DFT-r2SCAN run on Y₄TlIn₃ (space group P4/mmm, tetragonal) finished: ⟨q_Bader⟩(Y) = 1.42 e, ⟨q_Bader⟩(Tl) = -1.43 e, ⟨q_Bader⟩(In) = -1.41 e
DFT-r2SCAN run on CaZnOS (space group P63mc) finished: ⟨q_Bader⟩(Ca) = 1.57 e, ⟨q_Bader⟩(Zn) = 1.03 e, ⟨q_Bader⟩(O) = -1.42 e, ⟨q_Bader⟩(S) = -1.17 e
r²SCAN+rVV10 run on LiPaCl₅ (space group C2/c, monoclinic) finished: ⟨q_Bader⟩(Li) = 0.91 e, ⟨q_Bader⟩(Pa) = 2.51 e, ⟨q_Bader⟩(Cl) = -0.68 e
DFT-r2SCAN run on SmRhSn (space group P6̄2m, hexagonal) finished: ⟨q_Bader⟩(Sm) = 1.49 e, ⟨q_Bader⟩(Rh) = -1.30 e, ⟨q_Bader⟩(Sn) = -0.19 e
DFT-r2SCAN run on YSc3Ag4 (space group P4/mmm) finished: ⟨q_Bader⟩(Y) = 1.56 e, ⟨q_Bader⟩(Sc) = 1.55 e, ⟨q_Bader⟩(Ag) = -1.55 e
DFT-r2SCAN run on Sc₈Fe₂Ag (space group Imm2, orthorhombic) finished: ⟨q_Bader⟩(Sc) = 1.17 e, ⟨q_Bader⟩(Fe) = -3.23 e, ⟨q_Bader⟩(Ag) = -2.93 e
DFT-r2SCAN run on La₂Co₃CuGe₄ (space group P4̄m2, tetragonal) finished: ⟨q_Bader⟩(La) = 1.52 e, ⟨q_Bader⟩(Co) = -0.18 e, ⟨q_Bader⟩(Cu) = -0.18 e, ⟨q_Bader⟩(Ge) = -0.58 e
DFT-r2SCAN run on Mg₁₄HfSn (space group Amm2, orthorhombic) finished: ⟨q_Bader⟩(Mg) = 0.51 e, ⟨q_Bader⟩(Hf) = -3.85 e, ⟨q_Bader⟩(Sn) = -2.56 e
r²SCAN+U run on Ba₃Mn₂HfO₉ (space group P6₃/mmc, hexagonal) finished: ⟨q_Bader⟩(Ba) = 1.60 e, ⟨q_Bader⟩(Mn) = 1.98 e, ⟨q_Bader⟩(Hf) = 2.65 e, ⟨q_Bader⟩(O) = -1.27 e
r²SCAN+rVV10 run on Cs₃NbSe₄ (space group Pnma, orthorhombic) finished: ⟨q_Bader⟩(Cs) = 0.80 e, ⟨q_Bader⟩(Nb) = 1.70 e, ⟨q_Bader⟩(Se) = -1.02 e
r²SCAN+rVV10 run on tetrafluorobenzene (C₆H₂F₄) (space group P2₁/c, monoclinic) finished: ⟨q_Bader⟩(C) = 0.40 e, ⟨q_Bader⟩(H) = 0.15 e, ⟨q_Bader⟩(F) = -0.68 e
r²SCAN+rVV10 run on Fr₂Pd₃NpS₆ (space group Fmmm, orthorhombic) finished: ⟨q_Bader⟩(Fr) = 0.85 e, ⟨q_Bader⟩(Pd) = 0.29 e, ⟨q_Bader⟩(Np) = 1.98 e, ⟨q_Bader⟩(S) = -0.75 e
DFT-r2SCAN run on ordered Ba₀.₅Sr₀.₅Zn (space group P4/mmm, tetragonal) finished: ⟨q_Bader⟩(Ba) = 1.01 e, ⟨q_Bader⟩(Sr) = 1.25 e, ⟨q_Bader⟩(Zn) = -1.13 e
r²SCAN+U run on dimanganese trisulfate (Mn₂(SO₄)₃) (space group C2/c, monoclinic) finished: ⟨q_Bader⟩(Mn) = 1.96 e, ⟨q_Bader⟩(S) = 4.10 e, ⟨q_Bader⟩(O) = -1.35 e
DFT-r2SCAN run on Ir₂AuIn₄ (space group R3̄m, rhombohedral) finished: ⟨q_Bader⟩(Ir) = -1.15 e, ⟨q_Bader⟩(Au) = -0.61 e, ⟨q_Bader⟩(In) = 0.73 e
r²SCAN+rVV10 run on Bi₁₆Te₃ (space group R3̄m, rhombohedral) finished: ⟨q_Bader⟩(Bi) = 0.10 e, ⟨q_Bader⟩(Te) = -0.54 e